First-principles data

ZnSiPAs [R3m] by vdW-DF-cx -> unit cell volume (hexagonal axes, 12 atoms) 249.1 Å³
K5AgO2Te [P4/mmm] by DFT (r2SCAN) -> unit-cell volume (Z = 1) 269.5 Å³